First-principles data

| crystal | space group | system | theory | result |
|---|---|---|---|---|
| CaNi4P2 | P42/mnm | - | r2SCAN with the coupling to phonons | r2SCAN electronic specific heat coefficient γ, including any spin-orbit correction 13.65 mJ/(mol K²) |
| Au₂Y | I4/mmm | - | Eliashberg theory (on r2SCAN's linear response, with PBEsol's spin-orbit correction) | r2SCAN electronic specific heat coefficient γ, including any spin-orbit correction 2.99 mJ/(mol K²); anisotropic Eliashberg T_c (r2SCAN, with any spin-orbit correction) 0.0 K; electron-phonon coupling constant λ 0.24; r2SCAN superconducting transition temperature from isotropic Eliashberg theory including any spin-orbit correction 0.0 K; λ × mean-squared phonon energy from r2SCAN (SOC correction included, if any) 34 meV²; ω_log 9.2 meV |
| C₄NTi₅ | R-3m | - | r2SCAN with the coupling to phonons | r2SCAN electronic specific heat coefficient γ, including any spin-orbit correction 6.96 mJ/(mol K²) |
| BiIn2Se4 | Imma | - | Eliashberg theory (on r2SCAN's linear response, with PBEsol's spin-orbit correction) | r2SCAN electronic specific heat coefficient γ, including any spin-orbit correction 9.87 mJ/(mol K²); anisotropic Eliashberg T_c (r2SCAN, with any spin-orbit correction) 5.7 K; electron-phonon coupling constant λ 1.13; r2SCAN superconducting transition temperature from isotropic Eliashberg theory including any spin-orbit correction 5.6 K; r2SCAN pairing gap variation over the Fermi surface, with spin-orbit correction if any 41 %; clean-limit λ_L (r2SCAN, SOC-corrected where applicable) 98 nm |
| OTi₁₂Zr₆ | R-3m | - | r2SCAN with the coupling to phonons | r2SCAN electronic specific heat coefficient γ, including any spin-orbit correction 61.90 mJ/(mol K²) |
| Li₄P₂Y | R-3m | - | r2SCAN with the coupling to phonons | r2SCAN electronic specific heat coefficient γ, including any spin-orbit correction 4.75 mJ/(mol K²) |
| C₂PtTi₃ | P6₃/mmc | - | Eliashberg theory (on r2SCAN's linear response, with PBEsol's spin-orbit correction) | r2SCAN electronic specific heat coefficient γ, including any spin-orbit correction 12.47 mJ/(mol K²); anisotropic Eliashberg T_c (r2SCAN, with any spin-orbit correction) 2.1 K; electron-phonon coupling constant λ 0.59; r2SCAN superconducting transition temperature from isotropic Eliashberg theory including any spin-orbit correction 1.9 K; clean-limit λ_L (r2SCAN, SOC-corrected where applicable) 69 nm; clean-limit coherence length (r2SCAN, with any SOC correction) 149 nm |
| Cr₂Ta | P6₃/mmc | - | Eliashberg theory (on r2SCAN's linear response, with PBEsol's spin-orbit correction) | r2SCAN electronic specific heat coefficient γ, including any spin-orbit correction 9.01 mJ/(mol K²); anisotropic Eliashberg T_c (r2SCAN, with any spin-orbit correction) 3.7 K; electron-phonon coupling constant λ 0.59; r2SCAN superconducting transition temperature from isotropic Eliashberg theory including any spin-orbit correction 3.7 K; r2SCAN pairing gap variation over the Fermi surface, with spin-orbit correction if any 28 %; clean-limit λ_L (r2SCAN, SOC-corrected where applicable) 81 nm |
| SrCa3ZnSi7 | P-6m2 | spin-orbit: if heavy | r2SCAN with the coupling to phonons | r2SCAN electronic specific heat coefficient γ, including any spin-orbit correction 27.83 mJ/(mol K²) |
| N₃Ti₄ | R-3m | - | r2SCAN with the coupling to phonons | r2SCAN electronic specific heat coefficient γ, including any spin-orbit correction 11.23 mJ/(mol K²) |
| D019 MgCd3 | P63/mmc | - | r2SCAN with the coupling to phonons | r2SCAN electronic specific heat coefficient γ, including any spin-orbit correction 3.62 mJ/(mol K²) |
| Sc4BiS2 | Cmcm | - | Eliashberg theory (on r2SCAN's linear response, with PBEsol's spin-orbit correction) | r2SCAN electronic specific heat coefficient γ, including any spin-orbit correction 7.74 mJ/(mol K²); anisotropic Eliashberg T_c (r2SCAN, with any spin-orbit correction) 0.0 K; electron-phonon coupling constant λ 0.28; isotropic Eliashberg T_c 0.0 K; λ × mean-squared phonon energy from r2SCAN (SOC correction included, if any) 127 meV²; logarithmic moment ω_log of the Eliashberg spectral function at the r2SCAN level, after any spin-orbit correction 15.8 meV |
| Nb₁₁W₅ | Pm-3m | - | Eliashberg theory (on r2SCAN's linear response, with PBEsol's spin-orbit correction) | r2SCAN electronic specific heat coefficient γ, including any spin-orbit correction 66.48 mJ/(mol K²); anisotropic Eliashberg T_c (r2SCAN, with any spin-orbit correction) 4.6 K; electron-phonon coupling constant λ 0.73; r2SCAN superconducting transition temperature from isotropic Eliashberg theory including any spin-orbit correction 4.4 K; r2SCAN pairing gap variation over the Fermi surface, with spin-orbit correction if any 36 %; clean-limit λ_L (r2SCAN, SOC-corrected where applicable) 35 nm |
| Ba₇Pd₅ | C2/m | - | r2SCAN with the coupling to phonons | r2SCAN electronic specific heat coefficient γ, including any spin-orbit correction 16.98 mJ/(mol K²) |
| BiCa | P6₃/mmc | - | Eliashberg theory (on r2SCAN's linear response, with PBEsol's spin-orbit correction) | r2SCAN electronic specific heat coefficient γ, including any spin-orbit correction 1.50 mJ/(mol K²); anisotropic Eliashberg T_c (r2SCAN, with any spin-orbit correction) 0.4 K; electron-phonon coupling constant λ 0.31; r2SCAN superconducting transition temperature from isotropic Eliashberg theory including any spin-orbit correction 0.0 K; λ × mean-squared phonon energy from r2SCAN (SOC correction included, if any) 46 meV²; logarithmic moment ω_log of the Eliashberg spectral function at the r2SCAN level, after any spin-orbit correction 9.2 meV |
| BiGeTe₃ | R3m | - | Eliashberg theory (on r2SCAN's linear response, with PBEsol's spin-orbit correction) | r2SCAN electronic specific heat coefficient γ, including any spin-orbit correction 12.93 mJ/(mol K²); anisotropic Eliashberg T_c (r2SCAN, with any spin-orbit correction) 2.5 K; electron-phonon coupling constant λ 0.80; isotropic Eliashberg T_c 2.4 K; r2SCAN pairing gap variation over the Fermi surface, with spin-orbit correction if any 36 %; clean-limit λ_L (r2SCAN, SOC-corrected where applicable) 83 nm |
| Ru₅Sc₆ | Immm | - | r2SCAN with the coupling to phonons | r2SCAN electronic specific heat coefficient γ, including any spin-orbit correction 19.75 mJ/(mol K²) |
| CP₃Ti₄ | P-3m1 | spin-orbit: if heavy | r2SCAN with the coupling to phonons | r2SCAN electronic specific heat coefficient γ, including any spin-orbit correction 10.72 mJ/(mol K²) |
| HfMoN | P4/nmm | - | Eliashberg theory (on r2SCAN's linear response, with PBEsol's spin-orbit correction) | r2SCAN electronic specific heat coefficient γ, including any spin-orbit correction 3.26 mJ/(mol K²); anisotropic Eliashberg T_c (r2SCAN, with any spin-orbit correction) 0.4 K; electron-phonon coupling constant λ 0.37; isotropic Eliashberg T_c 0.2 K; clean-limit λ_L (r2SCAN, SOC-corrected where applicable) 46 nm; clean-limit coherence length (r2SCAN, with any SOC correction) 2538 nm |
| In₂S | R-3m | - | r2SCAN with the coupling to phonons | r2SCAN electronic specific heat coefficient γ, including any spin-orbit correction 4.19 mJ/(mol K²) |
| Ra3SbO | Pm-3m | - | Eliashberg theory (on r2SCAN's linear response, with PBEsol's spin-orbit correction) | r2SCAN electronic specific heat coefficient γ, including any spin-orbit correction 8.93 mJ/(mol K²); anisotropic Eliashberg T_c (r2SCAN, with any spin-orbit correction) 0.3 K; electron-phonon coupling constant λ 0.45; isotropic Eliashberg T_c 0.3 K; clean-limit λ_L (r2SCAN, SOC-corrected where applicable) 67 nm; clean-limit coherence length (r2SCAN, with any SOC correction) 2016 nm |
| BOs₆Ta₂ | Fm-3m | - | Eliashberg theory (on r2SCAN's linear response, with PBEsol's spin-orbit correction) | r2SCAN electronic specific heat coefficient γ, including any spin-orbit correction 10.52 mJ/(mol K²); anisotropic Eliashberg T_c (r2SCAN, with any spin-orbit correction) 0.2 K; EPC constant λ (r2SCAN, SOC-corrected where applicable) 0.32; r2SCAN superconducting transition temperature from isotropic Eliashberg theory including any spin-orbit correction 0.0 K; electron–phonon coupling constant times mean square phonon energy 274 meV²; logarithmic moment ω_log of the Eliashberg spectral function at the r2SCAN level, after any spin-orbit correction 18.7 meV |